DFT results

formula	space group	system	functional	remark	result
Pb4SSeTe2	R3m	at 3 GPa	SevenNet-l3i5 (machine-learned potential)	-	lowest optical phonon at the zone centre (negative if imaginary) 35.14 cm⁻¹
Mo2IrRh	P4/mmm	-	PET-MAD-S 1.6 (machine-learned potential)	-	lowest optical phonon at the zone centre (negative if imaginary) 122.1 cm⁻¹
Ga3AlP3Sb	R3m	-	DFT (PBEsol)	-	lowest optical phonon at the zone centre (negative if imaginary) 44.84 cm⁻¹
Ni2Pd2Sn3	Amm2	-	PET-OMat-S (machine-learned potential)	-	lowest optical phonon at the zone centre (negative if imaginary) 19.03 cm⁻¹
indium(I) selenide	P-3m1	-0.5% biaxial strain in the (11-20) plane	DFT (PBEsol)	-	lowest optical phonon at the zone centre (negative if imaginary) 85.81 cm⁻¹
ZnSiSb2	Pna2_1	-	PET-MAD-S 1.6 (machine-learned potential)	-	lowest optical phonon at the zone centre (negative if imaginary) 48.31 cm⁻¹
CsYZnSe3	Cmcm	-	DFT (PBEsol)	-	lowest optical phonon at the zone centre (negative if imaginary) 32.98 cm⁻¹; mean lattice thermal conductivity at 300 K 1.201 W/(m K); mean lattice thermal conductivity at 300 K with a single isotope of each element 1.212 W/(m K)
strontium scandate	Ama2	+0.5% biaxial strain in the (010) plane	DFT (PBEsol)	-	lowest optical phonon at the zone centre (negative if imaginary) -48.14 cm⁻¹; mean electronic relative permittivity 3.513; long-wavelength refractive index (mean over directions) 1.874
V2RhPt	P4/mmm	-	DFT (PBEsol)	-	lowest optical phonon at the zone centre (negative if imaginary) 98.17 cm⁻¹
Rb2Na2HgAs2	R-3m	on the lattice of K2Na2HgAs2	PET-MAD-S 1.6 (machine-learned potential)	-	lowest optical phonon at the zone centre (negative if imaginary) 14.43 cm⁻¹
BeCdSe2	Pmn2_1	-	PET-MAD-S 1.6 (machine-learned potential)	-	lowest optical phonon at the zone centre (negative if imaginary) 44.46 cm⁻¹
InGa3P3Sb	P3m1	-	PET-MAD-S 1.6 (machine-learned potential)	-	lowest optical phonon at the zone centre (negative if imaginary) 47.88 cm⁻¹; mean lattice thermal conductivity at 300 K 23.26 W/(m K); lattice thermal conductivity across the c axis at 300 K 26.09 W/(m K); lattice thermal conductivity along the c axis at 300 K 17.61 W/(m K); mean lattice thermal conductivity at 300 K with a single isotope of each element 23.74 W/(m K)
LaRu2Sb2	I4/mmm	-	r2SCAN meta-GGA	-	lowest optical phonon at the zone centre (negative if imaginary) 84.48 cm⁻¹; resistivity from phonons at 300 K (in the basal plane) 52.56 μΩ cm; resistivity from phonons at 300 K (along c) 15.91 μΩ cm; electron-phonon coupling constant λ 0.294; electrons' mean free path at 300 K 7.505 nm
SiSSe	Ima2	-	PET-OMAD-S+D3(BJ) (machine-learned potential)	doubtful: it relaxed to a cell whose proportions differ from the given one's by over 8%	lowest optical phonon at the zone centre (negative if imaginary) 65.21 cm⁻¹
Au2ZnGa2	P-3m1	on the lattice of Pt2ZnGa2	MACE-MPA-0 (machine-learned potential)	-	lowest optical phonon at the zone centre (negative if imaginary) 57.68 cm⁻¹
Ba3SiO	Imma	at 3 GPa	DFT (PBEsol)	-	lowest optical phonon at the zone centre (negative if imaginary) 14.52 cm⁻¹
BiIn2SbTe6	Pm	-	rVV10	-	lowest optical phonon at the zone centre (negative if imaginary) 28.73 cm⁻¹
MoPt2	Immm	-0.5% uniaxial strain along [100]	PET-OMat-S (machine-learned potential)	-	lowest optical phonon at the zone centre (negative if imaginary) 99.42 cm⁻¹
Co4Ti3Ni	Im-3m	-	PET-OMat-S (machine-learned potential)	-	lowest optical phonon at the zone centre (negative if imaginary) -72.09 cm⁻¹
ZrSi2	Cmcm	-3% biaxial strain in the (001) plane	DFT (PBEsol)	-	lowest optical phonon at the zone centre (negative if imaginary) 162.8 cm⁻¹
K2SCl6	Fm-3m	-	PET-MAD-S 1.6 (machine-learned potential)	-	lowest optical phonon at the zone centre (negative if imaginary) 27.93 cm⁻¹
W4Ru5Ag	C2/m	-	DFT (PBEsol)	-	lowest optical phonon at the zone centre (negative if imaginary) 76.42 cm⁻¹
Cd4HgTe5	R3m	+4.5% shear strain between [11-20] and [0001]	Stillinger-Weber (force field)	-	lowest optical phonon at the zone centre (negative if imaginary) 26.27 cm⁻¹
ZrSn2S4Se2	P3m1	at 4 GPa	HSE06+D3(BJ)	-	lowest optical phonon at the zone centre (negative if imaginary) 37.95 cm⁻¹
Sc5BiTe4	Immm	-	DFT (PBEsol)	-	lowest optical phonon at the zone centre (negative if imaginary) -25.76 cm⁻¹
CaTl2SiSe4	I-42m	-	DFT (PBEsol)	-	lowest optical phonon at the zone centre (negative if imaginary) 26.00 cm⁻¹
InB3Sb2As2	Amm2	-	DFT (PBEsol)	-	lowest optical phonon at the zone centre (negative if imaginary) 30.33 cm⁻¹
BAl3N2P2	P3m1	-	HISS	-	lowest optical phonon at the zone centre (negative if imaginary) -434.3 cm⁻¹
Cd4Zn3S5Te2	R3m	+1% biaxial strain in the (0001) plane, other dimensions held	DFT (PBEsol)	-	lowest optical phonon at the zone centre (negative if imaginary) 18.38 cm⁻¹
carbon tetrafluoride phase II	-	at 1 GPa	HSE06+D3	-	lowest optical phonon at the zone centre (negative if imaginary) 47.74 cm⁻¹
Pb5Se4Te	R-3m	at 6 GPa	r2SCAN meta-GGA	-	lowest optical phonon at the zone centre (negative if imaginary) 38.63 cm⁻¹
TaCuAl	Imma	-	r2SCAN meta-GGA	-	lowest optical phonon at the zone centre (negative if imaginary) 119.4 cm⁻¹